Simulation summary

Crystal  Symmetry  Case  Method  Remark  Result
AgCN4H4  P-1  -  r2SCAN+rVV10  -  H 1s PDOS per atom integrated over occupied states 0.6; occupied H 1s band centre relative to the VBM -6.55 eV
Fe$_{3}$In$_{2}$S$_{2}$  #166  -  r2SCAN  -  B$_{0}$ 58 GPa
diamond cubic Si  -  complex of Li in an interstitial position and a substitutional Au dopant  HSE06  shallow levels aren't counted  most positive stable charge state 1 e; lowest stable net charge -2 e
ordered Cd$_{0.5}$Zn$_{0.5}$Se  #156  p-type conduction  r2SCAN + spin-orbit coupling  -  peak τ-scaled power factor σS²/τ at 300 K 5.5 ×10¹⁰ W/(m K² s); peak τ-scaled power factor σS²/τ at 600 K 17 ×10¹⁰ W/(m K² s); peak τ-scaled power factor σS²/τ at 900 K 34 ×10¹⁰ W/(m K² s)
KTl2YF6  P21/c  -  r2SCAN  -  Y 4d PDOS per atom integrated over occupied states 1.0; occupied Y 4d band centre relative to the VBM -2.86 eV; F 2p PDOS per atom integrated over occupied states 5.6; occupied F 2p band centre relative to the VBM -2.11 eV
NbSe$_{2}$  #194  -  r2SCAN, for the best-conducting or the mean polarisation  above a zero of ε1 at 0.94 eV that is too damped to count  lowest plasmon resonance energy (max-conductivity or avg. polarization) 21.29 eV
Ba2CuAgCd2S5  Cm  -  r2SCAN+D4  -  mean atomic volume 23.4 Å^3/atom
SbO$_{2}$F  #9  N-for-O substitution, site 4a at 0.24 0.38 0.26  HSE06  -  (3+/2+) thermodynamic transition level above the valence band edge 1.04 eV; (3+/2+) thermodynamic transition level below the conduction band edge 2.19 eV; (0/-) thermodynamic transition level above the valence band edge 2.98 eV; (0/-) thermodynamic transition level below the conduction band edge 0.26 eV